First-principles data

monolayer ZrSe3 stacked on monolayer HgI2 | r2SCAN+rVV10 with HSE06 band edges (remark: this method failed a lab check: barrier for holes) | hole barrier from the lower sheet into the upper -0.672 eV
monolayer WSi2N4 stacked on monolayer SnSe2 | r2SCAN+rVV10 with HSE06 band edges (remark: unreliable, as it has next to no gap; this method failed a lab check: barrier for holes) | hole barrier from the lower sheet into the upper -0.788 eV